{"formula": "CoNiSi4", "sg": "Pmmn", "xc": "r2SCAN", "volume of the conventional unit cell (12 atoms) [Å³]": 151.6}
{"formula": "Al5As4Bi3In2", "sg": "R3m", "xc": "PET-OMat-S (machine-learned potential)", "volume of the conventional unit cell (hexagonal axes, 42 atoms) [Å³]": 1225}
{"formula": "NTaV", "sg": "P4/nmm", "xc": "PBE", "volume of the conventional unit cell [Å³]": 70.40, "number of formula units Z": 2, "volume per atom [Å³]": 11.73}
{"formula": "andalusite-type Al2GeO5", "xc": "r²SCAN+U", "volume of the conventional unit cell [Å³]": 361.3, "number of formula units Z": 4}
{"formula": "silver chromium diselenide", "sg": "R3m", "xc": "SevenNet-l3i5 (machine-learned potential)", "volume of the conventional unit cell (hexagonal axes, Z = 3) [Å³]": 258.9}
{"formula": "CeCu2Si2", "sg": "I4/mmm", "xc": "r2SCAN", "volume of the conventional unit cell (10 atoms) [Å³]": 161.2}
{"formula": "Ba2LaS2Sb3Th2", "sg": "I4/mmm", "xc": "r²SCAN+rVV10", "volume of the conventional unit cell [Å³]": 648.4, "number of formula units Z": 2}
{"formula": "AcCoO3", "sg": "Imma", "xc": "HSE06", "volume of the conventional unit cell (Z = 4) [Å³]": 236.2}
{"formula": "O8Sc4Ti", "sg": "C2/m", "xc": "r²SCAN-L", "volume of the conventional unit cell (Z = 2) [Å³]": 317.1, "volume per atom [Å³]": 12.20}
{"formula": "HfSi2Ti", "sg": "Pmc2_1", "xc": "PET-OMat-S (machine-learned potential)", "volume of the conventional unit cell [Å³]": 257.7, "number of formula units Z": 4}
{"formula": "C3N3Sn2Zr8", "sg": "P-3m1", "xc": "r2SCAN", "volume of the conventional unit cell (Z = 1) [Å³]": 241.3, "volume per atom [Å³]": 15.08}
{"formula": "Fe2CoMn3", "sg": "P2/m", "xc": "MEAM (force field)", "volume of the conventional unit cell [Å³]": 71.19, "number of atoms in the cell": 6}